Simulation summary

LaYS3 (Pnma), at 300 K by r²SCAN => median mean free path Λ of thermal energy carriers 21 nm, thermal-conductivity-weighted median phonon group velocity 2.7 km s⁻¹, median relaxation time τ of the heat carriers 7.4 ps
In2TeO6 (Pnnm), at 600 K by r²SCAN => median mean free path Λ of thermal energy carriers 37 nm, thermal-conductivity-weighted median phonon group velocity 2.7 km s⁻¹, median relaxation time τ of the heat carriers 11 ps